Calculated properties

We ran hybrid DFT (HSE06) on orthorhombic K2SnO2 in P212121 and found that its net moment per formula unit is 0.00 μB.
We ran hybrid DFT (HSE06) on hexagonal Ti2InN in P63/mmc and found that its total spin moment is 0.4 μB per formula unit.
When triclinic NiTa2Br12 in P-1 is calculated with DFT (r2SCAN) (remark: another spin order may be lower), the magnetic moment per formula unit is 2.00 μB.
We ran hybrid DFT (HSE06) on Ba3Ge2O7 in C2 and found that its magnetic moment is 0.00 μB per formula unit.
When orthorhombic BaSr2 in Immm is calculated with DFT (r2SCAN), the net moment is 0.00 μB/formula unit.
When trigonal LiCrTe2 in P-3m1 is calculated with rSCAN (remark: other calculations of this phase find no net moment), the magnetic moment is 3.00 μB/formula unit.
We ran DFT (r2SCAN) on orthorhombic CaAl4O7 in Pnma and found that its magnetic moment is 0.00 μB per formula unit.
We ran DFT (r2SCAN) on tetragonal CaYPd4Au2 in P4/mmm and found that its net moment is 0.00 μB/formula unit.
When cubic MgHfIr2 in Fm-3m is calculated with DFT (r2SCAN), the magnetic moment is 0.00 μB/formula unit.
We ran DFT (r2SCAN) on rhombohedral La6VO12 in R-3 and found that its total magnetic moment is 1.00 μB per formula unit.
We ran PBEsol+SOC on rhombohedral PdNiCl6 in R-3 (remark: not the ground state) and found that its magnetic moment per formula unit is 2.00 μB.
When WCrO4 in Cmmm is calculated with SCAN, the total magnetic moment is 0.00 μB per formula unit.